DFT results

With PET-OMat-S (machine-learned potential), we obtain for Co4LuYGe4 (space group Cmmm) a polycrystalline transverse sound velocity of 2.850 km s⁻¹ and an elastic Debye temperature θD of 377.6 K. Calculations on Cu4SrBaO6 (space group C2/m) with MACE-MPA-0 (machine-learned potential) yield a polycrystalline transverse sound velocity of 2.795 km s⁻¹ and an elastic Debye temperature θD of 378.5 K. With SevenNet-l3i5 (machine-learned potential), we obtain for SrCaAuO2Cl (space group P2/m) a polycrystalline transverse sound velocity of 1.864 km s⁻¹ and an elastic Debye temperature θD of 226.1 K. Calculations on In3BSbPAs2 (space group Cm) with PBEsol yield a polycrystalline transverse sound velocity of 2.073 km s⁻¹ and an elastic Debye temperature θD of 237.7 K. Calculations on VWRhAu (space group Pmmm) with HSE06 yield a polycrystalline transverse sound velocity of 2.938 km s⁻¹ and an elastic Debye temperature θD of 399.4 K. Calculations on Au2RhIr3La4 (space group Cm) with MACE-MPA-0 (machine-learned potential) yield a polycrystalline transverse sound velocity of 1.511 km s⁻¹ and an elastic Debye temperature θD of 176.3 K.